{"formula": "UNp2HfN4 (uranium neptunium hafnium nitride)", "sg": "P2/m", "xc": "r²SCAN", "average Bader charge of U [e]": 1.89, "average Bader charge of Np [e]": 1.54, "average Bader charge of Hf [e]": 2.15, "average Bader charge of N [e]": -1.78}
{"formula": "amorphous Hf66Sc22Si12 oxynitride with 22% N", "xc": "r2SCAN with HSE06's shift", "remark": "a learned potential made the glass", "calculated band gap energy by the Tauc method [eV]": 4.075, "refractive index n at λ = 633 nm": 2.189}